According to r²SCAN, TaNb4C4N in C2/m (remark: with spin-orbit coupling) has an energy relative to competing phases of 41 meV atom⁻¹. According to r2SCAN+rVV10, Hg2AuAlTe4 in I-42m (remark: with spin-orbit coupling) has an energy relative to competing phases of 41 meV atom⁻¹.